Simulation summary

With r²SCAN+rVV10, we obtain for HgF2(110)/AlGaAs2(100) [zincblende (110)] an interfacial work of separation of 3.07 J m-2 and a d_min (film–substrate) of 1.72 angstrom. With a thermal average over PBEsol's bands (fitted to HSE06's, with spin-orbit coupling), we obtain for tetragonal Li2WS4 (I-42m) an electron conductivity effective mass (HSE06) of 0.818 m_0. With WC, we obtain for the (010) facet of orthorhombic CrZrTaC3 (Imm2) (slab thickness = 8.9 Å) (remark: doubtful: it includes the strain energy of another functional's geometry) an E_surf of 1.65 J m-2. With r²SCAN+rVV10, we obtain for LiBr(100)/La2TiO5(100) an interfacial work of separation of 0.99 J m-2, a d_min (film–substrate) of 1.81 angstrom and an interface dipole Δ of 0.68 eV. Calculations on tetragonal AgLaRu2Ge2 (P4mm) with PET-OMat-S (machine-learned potential) yield a Hill shear modulus of 27.62 GPa, a Young's modulus (Voigt–Reuss–Hill average) of 75.73 GPa, an elastic tensor component C11 of 169.9 GPa, an elastic tensor component C12 of 64.46 GPa, an elastic tensor component C13 of 63.16 GPa and an elastic tensor component C33 of 159.5 GPa. With r²SCAN, we obtain for the (100) facet of tetragonal TiWCu (P4/nmm) (TiWCu termination above TiWCu) a Δz of surface Ti (positive away from the slab center) of -0.06 angstrom, a Δz of surface W (positive away from the slab center) of -0.13 angstrom and a Δz of surface Cu (positive away from the slab center) of -0.09 angstrom. Calculations on hexagonal Pt2Sn3 (P6_3/mmc) with PBEsol with spin–orbit coupling yield a superconducting gap Δ of 0.023 meV, a London penetration depth λ_L of 46 nm, a superconducting coherence length of 5300 nm, a Sommerfeld constant γ including the electron-phonon factor (1 + λ) of 5.3 mJ/(K² mol of formula units), a density of states at the Fermi level for both spins of 0.32 per eV per atom and a Drude plasma frequency of 5.1 eV. With HSE06 with spin–orbit coupling, we obtain for InSb2S4F (C2/m) an intrinsic S(900 K) along the σ_max axis of -588 uV/K, an intrinsic Seebeck coefficient along the second most conductive axis at 900 K of -904 uV/K and a 900 K undoped thermopower along the axis of third-highest σ of -156 uV/K. Calculations on La2Pt4AgP3 (P-4m2) with r²SCAN yield an ω_p of 3.47 eV, a Fermi velocity v_F (rms) of 4.03 ×10⁵ m/s, a ρ_0λ product of 18.5 ×10⁻¹⁶ Ω m², a lowest free-carrier plasma energy of 2.37 eV, a maximum plasma frequency of 3.90 eV and a product of resistivity and electron mean free path along the most favourable axis of 15.2 ×10⁻¹⁶ Ω m². Calculations on a substitutional carbon impurity at the phosphorus site in tetragonal AgIn3P2Se2 (P-4m2) with HSE06 yield a (−/0) CTL above the VBM of 0.07 eV and a (−/0) CTL below the CBM of 0.88 eV. Calculations on hexagonal La5FePb3 (P6_3/mcm) with r²SCAN yield a La 5d PDOS at E_F (states/eV/La atom) of 0.50, a La 4f PDOS at E_F (states/eV/La atom) of 0.051, a Fe 3d PDOS at E_F (states/eV/Fe atom) of 0.45, a Pb 6s PDOS at E_F (states/eV/Pb atom) of 0.007 and a Pb 6p PDOS at E_F (states/eV/Pb atom) of 0.15. With r²SCAN with spin–orbit coupling, we obtain for holes in AgAu3S2 (R-3m) a thermopower at 600 K for a doping level of 1e+18 cm⁻³ of 679 uV/K, a thermopower at 600 K for a doping level of 1e+19 cm⁻³ of 483 uV/K, a thermopower at 600 K for a doping level of 1e+20 cm⁻³ of 305 uV/K and a thermopower at 600 K for a doping level of 1e+21 cm⁻³ of 172 uV/K.